DFT results

Zn$_{2}$CuSr (R3m)
functional: DFT-r2SCAN
Sr 4d partial density of states at the Fermi level per eV per Sr atom: 0.67
Cu 3d partial density of states at the Fermi level per eV per Cu atom: 0.087
Zn 3d partial density of states at the Fermi level per eV per Zn atom: 0.008

NbAgGa2 (P4/mmm)
functional: DFT-r2SCAN
Nb 4d partial density of states at the Fermi level per eV per Nb atom: 0.57
Ag 4d partial density of states at the Fermi level per eV per Ag atom: 0.039
Ga 4s partial density of states at the Fermi level per eV per Ga atom: 0.032
Ga 4p partial density of states at the Fermi level per eV per Ga atom: 0.095

Al$_{2}$MoTi$_{5}$ (I4/mmm)
functional: DFT-r2SCAN
Ti 3d partial density of states at the Fermi level per eV per Ti atom: 0.54
Mo 4d partial density of states at the Fermi level per eV per Mo atom: 0.20
Al 3p partial density of states at the Fermi level per eV per Al atom: 0.23

MnP-type MoAs (Pnma)
functional: DFT-r2SCAN
Mo 4d partial density of states at the Fermi level per eV per Mo atom: 0.88
As 4s partial density of states at the Fermi level per eV per As atom: 0.017
As 4p partial density of states at the Fermi level per eV per As atom: 0.085

NiPd6In (P4/mmm)
functional: DFT-r2SCAN
Ni 3d partial density of states at the Fermi level per eV per Ni atom: 1.66
Pd 4d partial density of states at the Fermi level per eV per Pd atom: 0.89
In 5s partial density of states at the Fermi level per eV per In atom: 0.12
In 5p partial density of states at the Fermi level per eV per In atom: 0.19

TaTiMg (P4/nmm)
functional: DFT-r2SCAN
Ti 3d partial density of states at the Fermi level per eV per Ti atom: 1.06
Ta 5d partial density of states at the Fermi level per eV per Ta atom: 0.73

La2TiCo16 (R3m)
functional: DFT-r2SCAN
La 5d partial density of states at the Fermi level per eV per La atom: 0.59
La 4f partial density of states at the Fermi level per eV per La atom: 0.081
Ti 3d partial density of states at the Fermi level per eV per Ti atom: 0.89
Co 3d partial density of states at the Fermi level per eV per Co atom: 0.76

Sc$_{5}$Ge$_{2}$Te$_{2}$ (Cmce)
functional: DFT-r2SCAN
Sc 3d partial density of states at the Fermi level per eV per Sc atom: 1.04
Ge 4s partial density of states at the Fermi level per eV per Ge atom: 0.006
Ge 4p partial density of states at the Fermi level per eV per Ge atom: 0.084
Te 5s partial density of states at the Fermi level per eV per Te atom: 0.008
Te 5p partial density of states at the Fermi level per eV per Te atom: 0.044

PtPdY$_{3}$ (P$\bar{1}$)
functional: DFT-r2SCAN
Y 4d partial density of states at the Fermi level per eV per Y atom: 1.04
Pd 4d partial density of states at the Fermi level per eV per Pd atom: 0.14
Pt 5d partial density of states at the Fermi level per eV per Pt atom: 0.13

MnPd14Ge (Amm2)
functional: DFT-r2SCAN
Mn 3d partial density of states at the Fermi level per eV per Mn atom: 0.19
Pd 4d partial density of states at the Fermi level per eV per Pd atom: 1.29
Ge 4s partial density of states at the Fermi level per eV per Ge atom: 0.11
Ge 4p partial density of states at the Fermi level per eV per Ge atom: 0.27

ZnPdTi$_{6}$ (Pm$\bar{3}$)
functional: DFT-r2SCAN
Ti 3d partial density of states at the Fermi level per eV per Ti atom: 1.15
Pd 4d partial density of states at the Fermi level per eV per Pd atom: 0.20
Zn 3d partial density of states at the Fermi level per eV per Zn atom: 0.030

AgZr$_{2}$Ge$_{2}$ (P4/mbm)
functional: DFT-r2SCAN
Zr 4d partial density of states at the Fermi level per eV per Zr atom: 0.57
Ag 4d partial density of states at the Fermi level per eV per Ag atom: 0.044
Ge 4s partial density of states at the Fermi level per eV per Ge atom: 0.006
Ge 4p partial density of states at the Fermi level per eV per Ge atom: 0.099